When Ti3MoAl2 in P-3m1 is calculated with r²SCAN, the unit cell volume is 95.62 Å³ and the number of atoms in the cell is 6. We ran r²SCAN on AlRh4Ti5 in No. 123 and found that its unit cell volume is 149.8 Å³ and its number of formula units Z is 1. When Sn2Ag in No. 225 is calculated with HSEsol, the cell volume (Z = 4) is 295.8 Å³ and the volume per atom is 24.65 Å³. We ran r²SCAN on Sn2LiAgBr6 in No. 146 and found that its volume of the conventional unit cell (hexagonal axes) is 950.6 Å³ and its number of formula units Z is 3. When Mg2Ir2B in Cmmm is calculated with r²SCAN, the conventional cell volume (Z = 2) is 143.1 Å³. When VCaAsBr in No. 25 is calculated with PET-OMat-S (machine-learned potential), the cell volume is 103.0 Å³ and the number of atoms in the cell is 4. We ran GGA-PBE on scheelite-type CaMoO4 in I41/a and found that its cell volume (Z = 4) is 322.8 Å³. When CuScSe2 in P3m1 is calculated with r²SCAN, the volume of the conventional unit cell is 83.64 Å³ and the number of atoms in the cell is 4.